First-principles data

compound & theory & result \\
\hline
Pnnm CaCl2(100) on Fd-3m Si(111), fit 3 & r2SCAN+rVV10 & shortest film–substrate distance 2.19 Å \\
TaN(10-10) (P-6m2) grown on orthorhombic YF3(010) & r2SCAN+rVV10 & shortest film–substrate distance 2.61 Å; potential step due to the interface dipole 0.18 eV \\
Pm-3m RuAl(110) on P213 ZrOS(110) & r2SCAN+rVV10 & shortest film–substrate distance 2.36 Å; potential step due to the interface dipole 0.424 eV \\
P4132 Nb3Al2C(110) on P42/mnm MnF2(110) & r2SCAN+rVV10 & shortest film–substrate distance 1.81 Å; potential step due to the interface dipole -0.175 eV \\